Calculated properties

Sr2AgSi2O7 [P-421m, tetragonal] by r²SCAN → volume of the unit cell (24 atoms) 357.1 Å³
Sc5Al3Ir4Co2Ni2 [Pm, monoclinic] by r²SCAN → cell volume 237.8 Å³, number of atoms in the cell 16, volume per atom 14.86 Å³
Cs3Mo2O8 [P1, triclinic] by r2SCAN+U → volume of the unit cell 578.0 Å³, number of formula units Z 2, volume per atom 22.23 Å³
Cu2PbSeS2 [Cc] by PET-OMAD-S (machine-learned potential) → unit cell volume 518.6 Å³, number of formula units Z 4
Zr4SiC2Sb [P-6m2, hexagonal] by r²SCAN → volume of the conventional unit cell (Z = 1) 136.7 Å³, volume per atom 17.09 Å³
BaCa2MgSnSiO8 [P3, trigonal] by PBEsol → cell volume V 186.8 Å³, number of atoms in the cell 14
Zn2SeS [P-4m2] by CHGNet 0.3.0 (machine-learned potential) → cell volume (4 atoms) 87.16 Å³
half-Heusler LiZnAs [F-43m, cubic] by r²SCAN → cell volume V 205.9 Å³, number of formula units Z 4, volume per atom 17.16 Å³
KGd2ONI2 [Cmme, orthorhombic] by r2SCAN+rVV10 → unit cell volume 725.8 Å³, number of atoms in the cell 28
ScSn2Ge [Cmcm] by PET-MAD-S 1.6 (machine-learned potential) → unit cell volume (Z = 4) 375.7 Å³
HfOS [P213] by PBEsol → unit-cell volume (12 atoms) 179.9 Å³, volume per atom 14.99 Å³
TiRu [R-3m, rhombohedral] by PBEsol → unit cell volume (hexagonal axes, Z = 3) 84.65 Å³, volume per atom 14.11 Å³